DFT results

Crystal & Symmetry & Method & Result \\
\hline
MgPtSi & Pnma, #62 & r²SCAN & isochoric molar heat capacity at 50 K 19.5 J/(mol K); isochoric molar heat capacity at 100 K 40.5 J/(mol K); isochoric molar heat capacity at 200 K 60.9 J/(mol K); isochoric molar heat capacity at 298 K 67.8 J/(mol K); isochoric molar heat capacity at 600 K 72.9 J/(mol K); isochoric molar heat capacity at 1000 K 74.1 J/(mol K) \\
ZnInF$_{3}$ & Pm-3m, #221 & r²SCAN & S$_{vib}$ at 50 K 29.0 J/(mol K); S$_{vib}$ at 100 K 71.0 J/(mol K); S$_{vib}$ at 200 K 136.0 J/(mol K); S$_{vib}$ at 298 K 180.5 J/(mol K); S$_{vib}$ at 600 K 264.5 J/(mol K); S$_{vib}$ at 1000 K 327.5 J/(mol K) \\
Sr$_{23}$Ca$_{8}$YO$_{32}$ & P4/mmm, #123 & r²SCAN, harmonic & first phonon band gap edge ratio from r2SCAN (upper/lower, 1 when there is no gap) 1; phonon zero-point energy computed with the r2SCAN functional 43.4 meV atom⁻¹; vib. entropy (298 K, r2SCAN) 1677 J/(mol K) \\
BaCo$_{2}$Ge$_{2}$ & I4/mmm, #139 & PBEsol+DMFT & Sommerfeld coefficient γ 5.300 mJ/(mol K²) \\